Computed values

Task: estimate the r2SCAN result for Y4Ru2Zn (No. 166).
Answer: free-carrier plasma frequency 3.86 eV, rms Fermi velocity ⟨v_F²⟩^(1/2) 4.56 ×10⁵ m/s, λ × ρ_0 15.7 ×10⁻¹⁶ Ω m², lowest Drude plasma frequency 3.45 eV, maximum plasma energy ħω_p 4.05 eV and ρλ product along the best axis 14.4 ×10⁻¹⁶ Ω m²

Task: estimate the r2SCAN result for SrMgAg2Al2 (No. 164).
Answer: modulus of rigidity (G) 33.4 GPa, Young's modulus of elasticity 83.6 GPa, lateral contraction ratio ν 0.25, mass density 4.70 g/cm3, bulk modulus −V(∂P/∂V) 54.5 GPa and universal elastic anisotropy index 0.58

Q: What does r2SCAN give for Ta5Mn4Ru (No. 123)?
A: The calculated E_g is 0.0 eV.

Q: What does r2SCAN give for YAgHfS4 (Imma)?
A: The hole effective mass along the a axis is 0.27 m_0, the m*_h,∥c is 0.79 m_0 and the effective mass of holes in the b direction is 2.4 m_0.